First-principles data

Q: What does DFT (r2SCAN) give for the GaN/amorphous Y0.6Ge0.4O1.7 interface (remark: a learned potential made the glass)?
A: The volumetric mass density of the gate dielectric is 4.705 g cm⁻³ and the ε_inf (insulator) is 3.373.

Task: estimate the DFT (r2SCAN) result for the 4H-SiC/amorphous Sc0.5Y0.5O1.09N0.27 interface (remark: a learned potential made the glass).
Answer: volumetric mass density of the gate dielectric 4.33 g cm⁻³ and ε_inf (insulator) 4.49

Task: estimate the DFT (r2SCAN) result for amorphous Zn0.6Sc0.4O1.03N0.11 on GaN (remark: a learned potential made the glass).
Answer: volumetric mass density of the gate dielectric 4.645 g cm⁻³ and ε_inf (insulator) 4.348